Calculated properties

PoTeSe (Cmc21) | rev-vdW-DF2 | cell volume (12 atoms) 433.1 Å³ | volume per atom 36.09 Å³
rock salt magnesium selenide | PET-OMAD-S (machine-learned potential) | cell volume (Z = 4) 161.6 Å³
Ba4Au3Al (Pmm2) | r²SCAN | cell volume 278.9 Å³ | number of atoms in the cell 8 | volume per atom 34.86 Å³
hexagonal Gd2O3 (P-3m1) | GGA-PBEsol | cell volume 69.38 Å³ | number of formula units Z 1
Mg5Ni3Sb (P1) | r²SCAN | cell volume 303.1 Å³ | number of atoms in the cell 18
BaNb3O6 (R3m) | GGA-PBE | cell volume (hexagonal axes) 385.0 Å³ | number of formula units Z 3
TiPt7 (I4/mmm) | EAM (force field) | cell volume (16 atoms) 244.2 Å³ | volume per atom 15.26 Å³
InAlO3 (R3m) | r²SCAN | cell volume (hexagonal axes) 163.4 Å³ | number of atoms in the cell 15 | volume per atom 10.89 Å³
rhodium germanide (RhGe) (Cmcm) | r²SCAN | cell volume (Z = 4) 131.7 Å³ | volume per atom 16.46 Å³
Sn3Si3GeC3 (Cm) | MACE-MPA-0 (machine-learned potential) | cell volume 343.9 Å³ | number of atoms in the cell 20
B2 cobalt aluminide (Pm-3m) | GGA-PBE | cell volume 23.21 Å³ | number of atoms in the cell 2 | volume per atom 11.60 Å³
CrMn4Co10Ga5 (R-3m) | GGA-PBE | cell volume (hexagonal axes) 701.4 Å³ | number of formula units Z 3 | volume per atom 11.69 Å³
RuPt (P-6m2) | PET-MAD-S 1.6 (machine-learned potential) | cell volume (Z = 1) 28.74 Å³ | volume per atom 14.37 Å³
La12Ge6C (R-3) | r²SCAN | cell volume (hexagonal axes, 57 atoms) 1762 Å³ | volume per atom 30.92 Å³
HgCdSeTe (Pmm2) | PET-OMAD-S (machine-learned potential) | cell volume 125.6 Å³ | number of formula units Z 1
t-tellurium | PBE+D3 | cell volume (3 atoms) 102.0 Å³